KCO2(NO3) (space group Pm); r2SCAN; D_calc: 1.78 g/cm³; atomization energy per atom: 4.57 eV atom⁻¹
ScTaS4 (space group C2); r2SCAN; ΔEf: -1.5 eV atom⁻¹
AgI (space group Fm3̄m); HSE06; calculated smallest direct gap: 3.51 eV; vs experimental value: AgI (wurtzite, P63mc): band gap = 2.8 eV (300 K)
ScCrSi₂S₆ (space group P2/c); PBE; net spin moment: 0.0 μ_B/atom